formula & space group & functional & cell volume [Å³] & number of atoms in the cell \\
\hline
SrOsRuO$_6$ (strontium osmium ruthenium oxide) & P312 & MACE-MPA-0 (machine-learned potential) & 131.3 & 9 \\